{"formula": "CsRbAu2O2", "sg": "Fmm2", "xc": "DFT (r2SCAN)", "conventional cell volume (48 atoms) [Å³]": 1230}
{"formula": "K2Sn2S5", "sg": "C2/c", "xc": "r2SCAN+rVV10", "volume of the unit cell (Z = 4) [Å³]": 939.6}
{"formula": "Sn5Si3", "sg": "P-43m", "xc": "DFT (r2SCAN)", "unit-cell volume (8 atoms) [Å³]": 232.9}
{"formula": "RbAgF5", "sg": "P2_1", "xc": "r2SCAN+rVV10", "cell volume [Å³]": 215.9, "number of atoms in the cell": 14}
{"formula": "monticellite (calcium magnesium orthosilicate)", "sg": "Pnma", "xc": "r2SCAN0", "cell volume V [Å³]": 335.2, "number of atoms in the cell": 28, "volume per atom [Å³]": 11.97}
{"formula": "Cd3ZnS2Te2", "sg": "P3m1", "xc": "DFT (r2SCAN)", "conventional cell volume [Å³]": 227.9, "number of formula units Z": 1, "volume per atom [Å³]": 28.49}
{"formula": "SrEu2SbBr3", "sg": "P4/mmm", "xc": "r2SCAN+rVV10", "cell volume (Z = 1) [Å³]": 251.2}
{"formula": "A15 niobium-germanium", "xc": "PET-OMat-S (machine-learned potential)", "unit-cell volume (Z = 2) [Å³]": 138.3, "volume per atom [Å³]": 17.29}
{"formula": "Ba2Zn3As2O2", "sg": "I4/mmm", "xc": "DFT (PBEsol)", "volume of the unit cell (18 atoms) [Å³]": 336.2}
{"formula": "CsTlO2", "sg": "C2/m", "xc": "DFT (PBEsol)", "cell volume (8 atoms) [Å³]": 144.0}
{"formula": "Rb3TlU2Te6", "sg": "C2/m", "xc": "r2SCAN+rVV10", "volume of the unit cell (24 atoms) [Å³]": 943.4}
{"formula": "PbCdSSe", "sg": "R-3m", "xc": "PET-MAD-S 1.6 (machine-learned potential)", "unit cell volume (hexagonal axes, 24 atoms) [Å³]": 591.0}